{"compound": "WRu2Cu", "space_group": "Fm-3m", "method": "PBEsol+DMFT", "electronic heat capacity coefficient γ [mJ/(mol K²)]": 14.992}
{"compound": "LaY₃Cu₄", "space_group": "P4/mmm", "method": "DFT-r2SCAN", "energy above hull [meV/atom]": 41, "cohesive energy [eV/atom]": 4.17, "states at Fermi level [per eV per atom]": 0.59, "unenhanced Sommerfeld coefficient [mJ/(mol K²)]": 11.20, "density [g/cm³]": 6.33}
{"compound": "AgAu₆In", "space_group": "Amm2", "method": "DFT-r2SCAN", "energy above hull [meV/atom]": 16, "cohesive energy [eV/atom]": 3.31, "states at Fermi level [per eV per atom]": 0.28, "unenhanced Sommerfeld coefficient [mJ/(mol K²)]": 5.28, "density [g/cm³]": 16.26, "formation energy with spin-orbit coupling [eV/atom]": -0.083}
{"compound": "Cr₄CH₃", "space_group": "R-3m", "system": "double counting: fixed, bands: pbesol, kelvin: 600", "method": "PBEsol+DMFT at 600 K with a fixed double counting", "magnetic ions' share of the states at the poorer edge of the gap by DMFT, taken as 0 if there is no gap or a wide band sets it [%]": 0.00, "electronic heat capacity coefficient by DMFT [mJ/(mol K²)]": 28.8}
{"compound": "Bi2MgSnO6", "space_group": "R3", "method": "DFT-r2SCAN", "isochoric heat capacity (50 K) [J/(mol K)]": 42, "isochoric heat capacity (100 K) [J/(mol K)]": 91, "isochoric heat capacity (200 K) [J/(mol K)]": 166, "isochoric heat capacity (298 K) [J/(mol K)]": 202, "isochoric heat capacity (600 K) [J/(mol K)]": 235, "isochoric heat capacity (1000 K) [J/(mol K)]": 244}
{"compound": "MgRhPt₂", "space_group": "Cmmm", "method": "DFT-r2SCAN", "energy above hull [meV/atom]": 19, "cohesive energy [eV/atom]": 5.15, "states at Fermi level [per eV per atom]": 0.74, "unenhanced Sommerfeld coefficient [mJ/(mol K²)]": 7.00, "density [g/cm³]": 14.5, "formation energy with spin-orbit coupling [eV/atom]": -0.504}
{"compound": "Au₇In₃ (In → Bi substitution at 5 of 18 In sites)", "method": "DFT-r2SCAN", "remark": "it fails the test of stability", "volume change on forming from the elements [%]": -4.79, "heat of formation [eV/atom]": -0.0994, "energy above competing phases [eV/atom]": 0.0243}
{"compound": "La₃ScGe₃", "space_group": "P2₁/c", "method": "PET-MAD, harmonic, at constant volume, on a structure that the potential relaxed and DFT didn't", "harmonic heat capacity at 298 K by a learned potential [J/(mol K)]": 169.4}
{"compound": "Mo₂Ga₂C", "space_group": "P6₃/mmc", "method": "PBEsol+DMFT", "electronic heat capacity coefficient γ [mJ/(mol K²)]": 4.845}
{"compound": "CaAgAu₂", "space_group": "P4/mmm", "method": "DFT-r2SCAN", "energy above hull [meV/atom]": 81, "cohesive energy [eV/atom]": 3.44, "states at Fermi level [per eV per atom]": 0.27, "unenhanced Sommerfeld coefficient [mJ/(mol K²)]": 2.52, "density [g/cm³]": 11.07, "formation energy with spin-orbit coupling [eV/atom]": -0.482}
{"compound": "Y₃Al₁₁", "space_group": "Immm", "method": "DFT-r2SCAN", "energy above hull [meV/atom]": 35, "cohesive energy [eV/atom]": 4.07, "states at Fermi level [per eV per atom]": 0.29, "unenhanced Sommerfeld coefficient [mJ/(mol K²)]": 9.7, "density [g/cm³]": 3.46}
{"compound": "amorphous As₀.₀₅Sb₀.₆Se₀.₃₅", "method": "r²SCAN+rVV10", "remark": "a learned potential made the glass", "vibrational entropy at 300 K [k_B per atom]": 5.53, "zero-point energy [meV/atom]": 20.4}